Calculations on Sm3RuO7 (Amm2) with DFT (r2SCAN) yield a closest Ru–O contact distance of 1.91 Å and a closest Sm–O contact distance of 2.26 Å.
With DFT (r2SCAN), we obtain for Al3 Au1 Sc6 (P2₁/m, No. 11) a closest Sc–Au contact distance of 2.66 Å, a closest Sc–Al contact distance of 2.82 Å and a Sc–Sc nearest-neighbor distance of 3.02 Å.
With r2SCAN+U, we obtain for B5 Co1 O10 Y1 (P2₁/c, No. 14) a closest B–O contact distance of 1.34 Å, a closest Co–O contact distance of 2.05 Å and a closest Y–O contact distance of 2.25 Å.
Calculations on Ba4 Lu1 O12 Pt3 (C2/m, No. 12) with DFT (r2SCAN) yield a closest Pt–O contact distance of 1.97 Å, a closest Lu–O contact distance of 2.16 Å and a closest Ba–O contact distance of 2.73 Å.
With DFT (r2SCAN), we obtain for Ca1 Pu2 Se4 (I4̄2d, No. 122) a closest Pu–Se contact distance of 2.96 Å and a closest Ca–Se contact distance of 2.97 Å.
With r2SCAN+rVV10, we obtain for C₅H₉Al₃FN₂O₁₂P₃ (P1̄, No. 2) a closest H–C contact distance of 1.08 Å, a closest N–C contact distance of 1.33 Å, a closest P–O contact distance of 1.51 Å, a closest Al–O contact distance of 1.73 Å and a closest Al–F contact distance of 1.86 Å.
Calculations on Ba2 In3 La1 (Cmmm, No. 65) with DFT (r2SCAN) yield an In–In nearest-neighbor distance of 3.36 Å, a closest La–In contact distance of 3.41 Å and a closest Ba–In contact distance of 3.56 Å.
Calculations on La2IrCuSn4 (Amm2) with DFT (r2SCAN) yield a closest Cu–Sn contact distance of 2.50 Å, a closest Ir–Sn contact distance of 2.57 Å and a closest La–Sn contact distance of 3.36 Å.